Q: What does SevenNet-0 (machine-learned potential) give for Mg3SnSi2O8 (space group C2/m) (+2% (100) biaxial strain)?
A: The strain-induced change in total energy is 5.226 meV atom⁻¹ and the average of the two in-plane principal stresses (tension taken as positive) is 3.330 GPa.

Q: What does DFT-r2SCAN give for SrLaPt8B2 (space group P6/mmm)?
A: The interband contribution to ε_2 at 0.5 eV is 46, the interband contribution to ε_2 at 0.75 eV is 30, the interband contribution to ε_2 at 1 eV is 37, the interband contribution to ε_2 at 1.25 eV is 42, the interband contribution to ε_2 at 1.5 eV is 30 and the interband contribution to ε_2 at 2 eV is 24.

Task: estimate the r²SCAN+rVV10 result for Ge0.09As0.39Se0.52 glass (remark: a learned potential made the glass; this method failed its lab check; its conductivities tend to be low).
Answer: Allen-Feldman thermal conductivity at 600 K 0.150 W m-1 K-1

Q: What does DFT-r2SCAN give for TaW (space group C2/m)?
A: The imaginary permittivity ε″ at 633 nm is 22.

Q: What does DFT (LDA) give for SiSSe (space group Ima2) (remark: doubtful: it relaxed to a cell whose proportions differ from the given one's by over 8%)?
A: The V/N is 24.7 Å³/atom.

Q: What does r²SCAN+rVV10 give for C12H20BPSi (space group P21)?
A: The calculated direct gap E_g^dir is 4.35 eV.

Q: What does r²SCAN+rVV10 give for CsDyS2 (space group R-3m) (at a temperature of 600 K)?
A: The a-axis phonon thermal conductivity κ_ph is 2.0 W m-1 K-1, the lattice thermal conductivity κ_l in the b direction is 2.0 W m-1 K-1 and the κ_L along c is 1.4 W m-1 K-1.

Q: What does GLLB-SC give for HfZrTi2O8 (space group Cm) (-0.8% (001) biaxial strain)?
A: The calculated smallest direct gap is 5.167 eV.